Task: estimate the r²SCAN result for HfCoH2 (Pnma).
Answer: conventional cell volume (16 atoms) 147.4 Å³